First-principles data

With HSE06, we obtain for KCd2InS4 (I-42m) a cell volume of 444.1 Å³ and a number of formula units Z of 2.
Calculations on Fe7Ga (I4/mmm) with r2SCAN yield a volume of the unit cell (Z = 2) of 189.6 Å³ and a volume per atom of 11.85 Å³.
Calculations on SiSn (P-6m2) with LDA yield a volume of the conventional unit cell of 103.2 Å³ and a number of atoms in the cell of 4.
Calculations on ZnFe2GeN4 (I-4) with r2SCAN yield a unit cell volume (Z = 2) of 180.5 Å³.
With r2SCANh, we obtain for Sn7VO16 (R-3) a unit cell volume (hexagonal axes, Z = 3) of 769.0 Å³.
With r2SCAN, we obtain for Mo2Al13 (P-1) a unit-cell volume (15 atoms) of 238.9 Å³ and a volume per atom of 15.93 Å³.
Calculations on Sb16Se21S3 (P-1) with HSE06+D3 yield a volume of the conventional unit cell of 2027 Å³ and a number of formula units Z of 2.
Calculations on ZrHfSi2 (P2_1/m) with PBEsol yield a volume of the unit cell (8 atoms) of 135.8 Å³.
Calculations on β-tellurium trioxide with CHGNet 0.3.0 (machine-learned potential) yield a unit cell volume (hexagonal axes) of 287.6 Å³ and a number of atoms in the cell of 24.
With r2SCAN+U+rVV10, we obtain for In5Ti2Cl12 (C2/m) a volume of the unit cell (Z = 2) of 997.5 Å³ and a volume per atom of 26.25 Å³.
With r2SCAN, we obtain for Zr2Pd2Ag2InAl (P-4m2) a cell volume of 142.7 Å³ and a number of formula units Z of 1.
With PET-OMat-S (machine-learned potential), we obtain for Li8WO6 (R-3) a unit cell volume (hexagonal axes, Z = 3) of 400.9 Å³.
With r2SCAN, we obtain for TaOsSb (F-43m) a unit cell volume of 237.6 Å³ and a number of atoms in the cell of 12.
With LDA, we obtain for L21 HfRu2Sn a unit cell volume of 252.2 Å³, a number of atoms in the cell of 16 and a volume per atom of 15.76 Å³.
Calculations on YScInN3 (P3m1) with PET-OMat-S (machine-learned potential) yield a conventional cell volume (Z = 1) of 78.43 Å³.
With r2SCAN+rVV10, we obtain for KAlTe2 (I4/mcm) a unit-cell volume of 509.1 Å³ and a number of atoms in the cell of 16.
With PBEsol, we obtain for SrRhPb3 (P4/nmm) a volume of the conventional unit cell (10 atoms) of 281.4 Å³ and a volume per atom of 28.14 Å³.
Calculations on Tm8Rh5C12 (C2/m) with r2SCAN yield a volume of the unit cell of 693.0 Å³, a number of formula units Z of 2 and a volume per atom of 13.86 Å³.
With r2SCAN, we obtain for CsBaB3O6 (P321) a unit cell volume of 1023 Å³ and a number of atoms in the cell of 66.
With r2SCAN, we obtain for Ba2MgF6 (Fm-3m) a volume of the unit cell of 531.7 Å³ and a number of atoms in the cell of 36.
With HSE06, we obtain for BeSiB2As4 (I-4) a unit cell volume of 256.8 Å³ and a number of formula units Z of 2.
Calculations on HfZrGe2O8 (C2/m) with PBEsol yield a unit cell volume of 271.3 Å³, a number of formula units Z of 2 and a volume per atom of 11.30 Å³.
With PBE, we obtain for RuNiSi2 (P21) a conventional cell volume (Z = 2) of 98.46 Å³.
Calculations on BaTb2MgO5 (Immm) with r2SCAN yield a conventional cell volume of 249.5 Å³, a number of formula units Z of 2 and a volume per atom of 13.86 Å³.
With Vashishta (force field), we obtain for SiO2 (C2/c) a cell volume V of 342.6 Å³, a number of atoms in the cell of 24 and a volume per atom of 14.28 Å³.
With r2SCAN+rVV10, we obtain for Y6Bi2AsTe3 (C2/m) a volume of the unit cell (24 atoms) of 696.7 Å³.
Calculations on Sc5Ga4 (C2/m) with r2SCAN yield a unit cell volume (18 atoms) of 366.3 Å³.
Calculations on TiRuSi (Pnma) with PET-OMat-S (machine-learned potential) yield a cell volume V (12 atoms) of 174.8 Å³ and a volume per atom of 14.56 Å³.
Calculations on zinc telluride (ZnTe) (P6_422) with r2SCAN yield a unit cell volume (Z = 3) of 154.5 Å³.
Calculations on NH4Na2I3 (Cm) with r2SCAN+rVV10 yield a unit cell volume (Z = 2) of 449.4 Å³.
Calculations on Eu2CdAs2 (Cmc21) with PBE+U yield a conventional cell volume (Z = 4) of 573.8 Å³.
With MACE-MPA-0 (machine-learned potential), we obtain for CaSrHfSnO6 (Pmmm) a unit cell volume (10 atoms) of 138.0 Å³.